Within r2SCAN, NdRuSi3 in I4mm (remark: 4f moments left out) is found to have a magnetic moment of 0.00 μB per formula unit.